crystal & space group & functional & result \\
\hline
AlIn$_5$N$_6$ & Cm & DFT (PBEsol) & volume of the conventional unit cell (Z = 2) 347.7 Å³ \\
Ti2Fe2Rh2AlGa & P-4m2 & WC & volume of the conventional unit cell (8 atoms) 103.9 Å³ \\
wurtzite InAs & P63mc & PET-MAD-S 1.6 (machine-learned potential) & volume of the conventional unit cell 113.7 Å³; number of atoms in the cell 4 \\
Sn$_{16}$Sr$_5$Ba$_3$ & Pm & PET-MAD-S 1.6 (machine-learned potential) & volume of the conventional unit cell 818.1 Å³; number of atoms in the cell 24 \\
PNF$_2$ & Cmc2$_1$ & r2SCAN+rVV10 & volume of the conventional unit cell 211.4 Å³; number of formula units Z 4; volume per atom 13.21 Å³ \\
rhombohedral KBiF4 & R-3m & DFT (r2SCAN) & volume of the conventional unit cell (hexagonal axes) 307.0 Å³; number of atoms in the cell 18 \\
Zn$_2$TeS & P$\bar{4}$m2 & DFT (r2SCAN) & volume of the conventional unit cell 95.40 Å³; number of atoms in the cell 4 \\
SnPtHo & P$\bar{6}$2m & DFT (r2SCAN) & volume of the conventional unit cell (Z = 3) 191.8 Å³ \\
PdWHf$_2$ & P4/mmm & hybrid DFT (HSE06) & volume of the conventional unit cell 73.07 Å³; number of formula units Z 1; volume per atom 18.27 Å³ \\
ZnPb$_2$Si$_2$O$_7$ & Fddd & DFT (r2SCAN) & volume of the conventional unit cell 2709 Å³; number of atoms in the cell 192 \\
YFe4P12 & Im-3 & DFT (r2SCAN) & volume of the conventional unit cell 466.8 Å³; number of atoms in the cell 34; volume per atom 13.73 Å³ \\
VP$_4$ & C2/c & PET-OMAD-S (machine-learned potential) & volume of the conventional unit cell (20 atoms) 306.2 Å³; volume per atom 15.31 Å³ \\
Al$_4$AsSb$_2$P & Pm & DFT (PBE) & volume of the conventional unit cell 208.3 Å³; number of formula units Z 1 \\
W & Im-3m & DFT (PBE) & volume of the conventional unit cell (2 atoms) 32.33 Å³ \\
alpha-CaH$_2$ & - & N12 & volume of the conventional unit cell (12 atoms) 135.5 Å³ \\
Ge2V2O7 & C2/c & r2SCAN+U & volume of the conventional unit cell 560.6 Å³; number of formula units Z 4; volume per atom 12.74 Å³ \\
312 MAX phase SnTi$_3$C$_2$ & - & DFT (r2SCAN) & volume of the conventional unit cell 159.4 Å³; number of atoms in the cell 12 \\
GaInAg$_2$Te$_4$ & I$\bar{4}$2m & WC & volume of the conventional unit cell 500.5 Å³; number of formula units Z 2 \\
GaIn$_3$Se$_3$S & P3m1 & PBE+D3(BJ) & volume of the conventional unit cell 217.6 Å³; number of formula units Z 1 \\
SnPbS$_2$ & R$\bar{3}$m & DFT (PBE) & volume of the conventional unit cell (hexagonal axes, 12 atoms) 312.6 Å³; volume per atom 26.05 Å³ \\
InVTiC & P$\bar{3}$m1 & PET-OMAD-S (machine-learned potential) & volume of the conventional unit cell (Z = 2) 110.5 Å³ \\
NbV5 & P-3m1 & PET-OMat-S (machine-learned potential) & volume of the conventional unit cell 85.81 Å³; number of formula units Z 1; volume per atom 14.30 Å³ \\
ZnCdTe$_2$ & P6$_3$mc & DFT (PBE) & volume of the conventional unit cell 263.2 Å³; number of formula units Z 2 \\
SrLaMg2 & P4/mmm & DFT (r2SCAN) & volume of the conventional unit cell 136.2 Å³; number of atoms in the cell 4 \\